Computed values

| Compound | Space group | Method | Result |
|---|---|---|---|
| GaAl6NAs6 | Cm | r²SCAN | volume 20.5 Å³/atom |
| monoclinic Rb3At2IBr3Cl3 | Cm, no. 8 | PET-MAD-S 1.6+D3(BJ) (machine-learned potential) | bulk modulus 14 GPa |